Calculated properties

Within PET-OMat-S (machine-learned potential), Fe4MnCoPt2 (P-6m2) (1 + 1 superlattice) is found to have a bulk modulus of 214 GPa. Within HSE06, monoclinic C4HN5 (P2_1/c, #14) is found to have a calculated band gap of 5.10 eV. perovskite BiO3Rh was studied in r2SCAN with spin–orbit coupling (remark: The undoped crystal's own electrons and holes change the coefficient by 10 μV/K or more up to 10¹⁹ per cm³ at 600 K and up to 10²⁰ at 900 K, and the second set's often at heavier doping and lower temperature too. Those values, of which some even have their sign reversed, hang on the gap, and on giving electrons and holes the same relaxation time. r2SCAN usually makes a gap too narrow. HSE06 gives these bands a gap of 1.65 eV), where its undoped Seebeck coefficient (c, 300 K) equals 17 μV/K, its undoped Seebeck coefficient (c, 600 K) equals -67 μV/K and its undoped Seebeck coefficient (c, 900 K) equals -104 μV/K. orthorhombic Cr2NiPd6 (Fmmm, #69) was studied in r2SCAN, where its quadrupole coupling size (Ni) equals 23.0 MHz and its highest NQR line (Ni) equals 12.1 MHz.